Bi$_{2}$O$_{9}$Se$_{3}$ [P2$_{1}$/c, no. 14] (300 K) was studied in r²SCAN, where its median mean free path Λ of thermal energy carriers equals 16 nm, its median velocity of the phonons responsible for heat conduction equals 1.6 km s⁻¹ and its median relaxation time of heat-carrying phonons equals 8.9 ps.

Within r²SCAN, Cu$_{2}$RhTi [I4/mmm, no. 139] (+3% axial strain along [100] at fixed cross-section) (remark: doubtful) is found to have an elastic strain energy of 8.341 meV atom⁻¹.

Within r²SCAN, AgS$_{3}$U [C2/m, no. 12] is found to have a G of 15 GPa and an elastic modulus (E) of 38 GPa.

B$_{6}$Co$_{21}$Ga$_{2}$ [Fm-3m, no. 225] was studied in r²SCAN, where its ΔH$_{f}$ equals -0.11 eV/atom.

CsMnInBr4 [P21/m] was studied in r²SCAN + spin-orbit coupling, where its MAE density equals 0.036 MJ/m³ and its E$_{MAE}$ equals 0.055 meV per magnetic atom.

The (001) surface of MgNi2O3(O2) [Cmcm] (ending in O over Ni) was studied in r²SCAN, where its μ$_{loc}$ (topmost Ni atoms) equals 1.68 μ_B and its μ$_{loc}$ (topmost O atoms) equals 0.34 μ_B.

Within HSE, In$_{2}$MgSrZn$_{2}$ [P-3m1, no. 164] is found to have a ΔH$_{f}$ of -0.25 eV/atom.

Within HSE, S$_{8}$Sb$_{4}$Si [F-43m, no. 216] is found to have a calculated minimum direct energy gap of 2.22 eV.

ZrSi2 on Si(001) was studied in r²SCAN with HSE06 band edges, where its n-SBH equals 0.330 eV and its p-SBH equals 0.789 eV. In the lab, ZrSi2 on Si shows a Schottky barrier for electrons of 0.55 eV and a Schottky barrier for holes of 0.55 eV (p-type).

AgCu$_{4}$Ga$_{3}$La$_{2}$ [P-4m2, no. 115] was studied in r²SCAN, where its electric field gradient V$_{zz}$ at La equals -5.40 ×10²¹ V/m², its La quadrupolar asymmetry parameter η$_{Q}$ equals 0.48, its La quadrupolar coupling magnitude equals 26.9 MHz, its position of the highest-frequency peak in the lanthanum NQR spectrum equals 5.63 MHz, its electric field gradient V$_{zz}$ at Ag equals 10.2 ×10²¹ V/m² and its Ag quadrupolar asymmetry parameter η$_{Q}$ equals 0.00.

Within r²SCAN+U, Co$_{2}$FeO$_{12}$P$_{3}$Sr [Imma, no. 74] is found to have an electron mass parallel to the a-axis of 20 m_e and an effective electron mass in the c direction of 35 m_e.

C$_{6}$H$_{11}$N$_{2}$O$_{4}$P [C222$_{1}$, no. 20] was studied in r²SCAN+rVV10, where its E$_{hull}$ equals 243 meV atom⁻¹, its cohesive energy equals 4.54 eV/atom and its mass per unit volume equals 1.60 g/cc.